Simulation summary

RbCaSbBr6 in No. 149 by DFT-PBEsol => energy of formation -1.51 eV per atom
Ta4Nb3 in I4/mmm by PET-OMat-S (machine-learned potential) => energy of formation 0.00 eV per atom
Be2Cd2SeTe3 in No. 42 by DFT-PBEsol => energy of formation -0.37 eV per atom
La2Ni2In3 in C2/m by DFT (r2SCAN) => energy of formation -0.46 eV per atom
Hf3PtS8 in No. 164 by r2SCAN+D3(BJ) => energy of formation -1.55 eV per atom
Ba8RhIn2 in No. 12 by DFT (r2SCAN) => energy of formation -0.28 eV per atom
CaYNi2Al4 in Amm2 by DFT (r2SCAN) => energy of formation -0.58 eV per atom
VSiP in No. 129 by hybrid DFT (HSE06) => energy of formation -0.61 eV per atom
Mg2HgS3 in No. 43 by r2SCAN+rVV10 => energy of formation -1.16 eV per atom
MnSn2I6 in No. 12 by r2SCAN+U+rVV10 => energy of formation -0.62 eV per atom
Li6YLuP4 in No. 12 by PET-OMAD-S (machine-learned potential) => energy of formation -1.00 eV per atom
In3GaO6 in Ia-3 by DFT (r2SCAN) => energy of formation -1.87 eV per atom
KPuSnS3 in No. 11 by r2SCAN+rVV10 => energy of formation -1.43 eV per atom
Sc5AsSe4 in Immm by DFT (r2SCAN) => energy of formation -1.79 eV per atom
Cu2CdSiSeS3 in Cm by hybrid DFT (HSE06) => energy of formation -0.62 eV per atom
Ca2Ir2Zn3 in No. 12 by DFT (r2SCAN) => energy of formation -0.43 eV per atom
BaTi2O5 in No. 62 by DFT (r2SCAN) => energy of formation -3.39 eV per atom
Ba2Pt6SnGe in No. 12 by DFT (r2SCAN) => energy of formation -0.74 eV per atom
Cu3PtNi2 in P3m1 by DFT (r2SCAN) => energy of formation 0.01 eV per atom
ScTiAl6 in No. 123 by DFT (r2SCAN) => energy of formation -0.45 eV per atom
W3O8 in No. 65 by DFT (r2SCAN) => energy of formation -2.23 eV per atom [measured: W3O8 (phase not stated): formation enthalpy -2270 kJ/mol]
Te2Se in No. 186 by r2SCAN+rVV10 => energy of formation 0.04 eV per atom
NaLaHfO4 in No. 129 by DFT (r2SCAN) => energy of formation -3.30 eV per atom
BaSn2IF5 in No. 51 by r2SCAN+rVV10 => energy of formation -2.78 eV per atom
Na2CuO2 in No. 71 by DFT (r2SCAN) => energy of formation -1.22 eV per atom
ScLuAl2O6 in No. 164 by SevenNet-l3i5+D3(BJ) (machine-learned potential) => energy of formation -3.37 eV per atom
Y2O2(O2) in No. 14 by r2SCANh => energy of formation -3.19 eV per atom
GdLuO3 in No. 62 by DFT (r2SCAN) => energy of formation -3.75 eV per atom
Ba6IrAgAu2 in No. 146 by DFT (r2SCAN) => energy of formation -0.43 eV per atom
Cr2CAs in P63/mmc by DFT (r2SCAN) => energy of formation -0.13 eV per atom
Rb3Bi2ScSe6 in No. 12 by r2SCAN+rVV10 => energy of formation -1.23 eV per atom
CsCuS in No. 194 by DFT-PBEsol => energy of formation -0.70 eV per atom